DFT results

| Crystal | Space group | System | Theory | Remark | Average nearest-neighbor distance at the 2-coordinate dopant site [angstrom] | per-atom volume change ΔV/V$_0$ [%] |
|---|---|---|---|---|---|---|
| LiLa$_2$FeO$_6$ | R-3, rhombohedral | Ge$_\text{O}$, sublattice concentration 1/24 | HSE | not the ground state | 1.803 | 11.11 |